Sr-Rh-Cu compound SrRh2Cu [R3m, No. 160] | r²SCAN | shear modulus G: 33.1 GPa | tensile modulus: 87.5 GPa | transverse contraction ratio: 0.32 | mass density: 7.03 g/cm^3 | incompressibility K: 74.3 GPa | universal anisotropy index A^U: 5.9
BaMg2Se3 [Immm] | HSE06 | theoretical direct gap E_g^dir: 2.78 eV | theoretical band gap including spin-orbit coupling: 2.39 eV
rock salt TmAs [Fm-3m, No. 225] | r²SCAN | occupation n_5d per Tm atom: 2.0 | occupation n_4s per As atom: 1.5 | normalized first moment of the occupied As 4s projected density of states about E_F: -10.54 eV | occupation n_4p per As atom: 4.0 | normalized first moment of the occupied As 4p projected density of states about E_F: -2.44 eV
ordered W0.375Mo0.625 [Im-3m, No. 229] | r²SCAN | real relative permittivity (n² − k²) at 633 nm: 3.5 | imaginary part of the dielectric function at 633 nm: 26
MgZn2F6 [P-31m], holes | HSE06 with spin–orbit coupling | 600 K Seebeck coefficient when doped to 1e+18 carriers per cubic centimeter: 812 uV/K | 600 K Seebeck coefficient when doped to 1e+19 carriers per cubic centimeter: 614 uV/K | 600 K Seebeck coefficient when doped to 1e+20 carriers per cubic centimeter: 417 uV/K | 600 K Seebeck coefficient when doped to 1e+21 carriers per cubic centimeter: 230 uV/K
vacancy-ordered double perovskite Rb2ZrCl6 (111), top layer RbCl3, then Zr, from the bulk band edges | HSE06 | surface IP: 7.72 eV
In2Ta3Cl9 [C2/m], Se on Cl's site, site 4g at 0 0.27 0, in the growth that favours it most | r2SCAN+rVV10 with HSE06 band edges (remark: further charges may be stable) | formation energy at the VBM for charge state -1: 0.70 eV
AlBN2 [Pmn21, No. 31], -0.5% biaxial strain in the (001) plane | BEEF-vdW | E_strain: 0.811 meV per atom | average of the two in-plane principal stresses (tension taken as positive): -2.977 GPa